DFT-PBEsol predicts that FeCoPd4Mn10 (C2/m) (remark: doubtful) has a mean first-shell distance ⟨R⟩ for the Mn site of 2.504 Å.